{"compound": "Sc4As3S", "space_group": "Cmmm, No. 65", "method": "r2SCAN with the coupling to phonons", "γ (r2SCAN, with SOC correction if any) [mJ/(mol K²)]": 5.26}
{"compound": "lutetium hafnium nitride LuHfN2", "space_group": "R-3m, No. 166", "method": "Eliashberg theory (on r2SCAN's linear response, with PBEsol's spin-orbit correction)", "γ (r2SCAN, with SOC correction if any) [mJ/(mol K²)]": 2.84, "r2SCAN superconducting critical temperature from the anisotropic Eliashberg equations with any spin–orbit coupling (SOC) correction applied [K]": 1.4, "electron-phonon coupling constant": 0.457, "superconducting critical temperature Tc (isotropic Migdal–Eliashberg, r2SCAN, with any spin–orbit coupling correction) [K]": 1.4, "clean-limit London penetration depth (r2SCAN, with any spin-orbit correction) [nm]": 36, "ξ_clean (r²SCAN, incl. spin-orbit coupling correction, if any) [nm]": 704}
{"compound": "YNiC2", "space_group": "Amm2", "method": "r2SCAN with the coupling to phonons", "γ (r2SCAN, with SOC correction if any) [mJ/(mol K²)]": 3.81}
{"compound": "Ti-Nb-Zn compound TiNb3Zn", "space_group": "I4mm, No. 107", "system": "spin-orbit: if heavy", "method": "r2SCAN with the coupling to phonons", "γ (r2SCAN, with SOC correction if any) [mJ/(mol K²)]": 31.05}
{"compound": "Hf2Al4C5", "space_group": "R-3m", "method": "Eliashberg theory (on r2SCAN's linear response, with PBEsol's spin-orbit correction)", "γ (r2SCAN, with SOC correction if any) [mJ/(mol K²)]": 5.96, "r2SCAN superconducting critical temperature from the anisotropic Eliashberg equations with any spin–orbit coupling (SOC) correction applied [K]": 0.0, "electron-phonon coupling constant": 0.28, "Tc (isotropic Migdal–Eliashberg) [K]": 0.0, "electron–phonon coupling constant times mean square phonon energy (r2SCAN, including any spin–orbit correction) [meV²]": 774, "logarithmic moment ω_log of the Eliashberg spectral function at the r2SCAN level, after any spin-orbit correction [meV]": 35.0}
{"compound": "Sc4GeTe3", "space_group": "Cmmm, No. 65", "method": "Eliashberg theory (on r2SCAN's linear response, with PBEsol's spin-orbit correction)", "γ (r2SCAN, with SOC correction if any) [mJ/(mol K²)]": 12.20, "r2SCAN superconducting critical temperature from the anisotropic Eliashberg equations with any spin–orbit coupling (SOC) correction applied [K]": 0.0, "r2SCAN electron-phonon coupling constant λ including any spin-orbit correction": 0.27, "superconducting critical temperature Tc (isotropic Migdal–Eliashberg, r2SCAN, with any spin–orbit coupling correction) [K]": 0.0, "electron–phonon coupling constant times mean square phonon energy [meV²]": 106, "logarithmic moment ω_log of the Eliashberg spectral function at the r2SCAN level, after any spin-orbit correction [meV]": 16.7}